Cs1 Pd1 Rb1 Se2 (C2/m, No. 12) by HSE06 hybrid DFT → unit-cell volume 628.4 Å³, number of atoms in the cell 20
N3 Sc2 Y1 (P-3m1, No. 164) by r²SCAN+rVV10 → unit-cell volume (Z = 1) 74.28 Å³
B4 Hf2 Ti1 (Immm, No. 71) by r2SCAN meta-GGA → unit-cell volume 154.7 Å³, number of atoms in the cell 14
Al1 Ir2 Zn1 (P4/mmm, No. 123) by r2SCAN meta-GGA → unit-cell volume 54.01 Å³, number of formula units Z 1
As3 Ga4 P1 (P-43m, No. 215) by GGA-PBE → unit-cell volume 183.6 Å³, number of atoms in the cell 8
Ag1 In4 Y5 (P4/mmm, No. 123) by r2SCAN meta-GGA → unit-cell volume 259.5 Å³, number of formula units Z 1
Au1 Mg4 Zr1 (P6/mmm, No. 191) by PET-OMAD-S (machine-learned potential) → unit-cell volume (6 atoms) 116.7 Å³
RuIrAgTi (P3m1) by GGA-PBEsol → unit-cell volume 59.55 Å³, number of atoms in the cell 4, volume per atom 14.89 Å³
Na1 O10 Te4 Y1 (P42/nbc, No. 133) by PBE+D3 → unit-cell volume (64 atoms) 1085 Å³
SbInSeTe2 (R3m) by PBE+D3(BJ) → unit-cell volume (hexagonal axes) 436.6 Å³, number of atoms in the cell 15
C4 Nb3 Zr1 (Pmmm, No. 47) by OFR2 → unit-cell volume 92.45 Å³, number of formula units Z 1
Ge2 Sn1 (Cmcm, No. 63) by GGA-PBEsol → unit-cell volume (Z = 8) 635.5 Å³
Cr1 V1 Zn1 (P4/nmm, No. 129) by r2SCAN meta-GGA → unit-cell volume (6 atoms) 82.74 Å³
defect chalcopyrite CdIn2Te4 by optB86b-vdW → unit-cell volume 495.2 Å³, number of formula units Z 2, volume per atom 35.37 Å³
Cu2 Mn1 O4 Sn1 (I-42m, No. 121) by GGA-PBE → unit-cell volume 216.3 Å³, number of formula units Z 2
Ga3 Li1 Na2 S3 Se3 (P31c, No. 159) by GGA-PBE → unit-cell volume (24 atoms) 481.8 Å³, volume per atom 20.07 Å³